Simulation summary

La2Rh4GaGe3 (P-4m2, tetragonal) was studied in r2SCAN meta-GGA, where its a-axis resistivity at 300 K equals 57 μΩ·cm and its electrical resistivity along the c axis at 300 K equals 230 μΩ·cm.
KAu5 (P6/mmm, hexagonal) was studied in r2SCAN meta-GGA, where its a-axis resistivity at 300 K equals 16 μΩ·cm and its electrical resistivity along the c axis at 300 K equals 6.8 μΩ·cm.
AgTi3S6 (P-31c, trigonal) was studied in r2SCAN meta-GGA, where its a-axis resistivity at 300 K equals 76 μΩ·cm and its electrical resistivity along the c axis at 300 K equals 270 μΩ·cm.
Fe5Pt (Cmmm, orthorhombic) was studied in DFT (PBEsol), where its a-axis resistivity at 300 K equals 3.9 μΩ·cm, its resistivity ρ_b at T = 300 K equals 3.6 μΩ·cm and its electrical resistivity along the c axis at 300 K equals 4.8 μΩ·cm.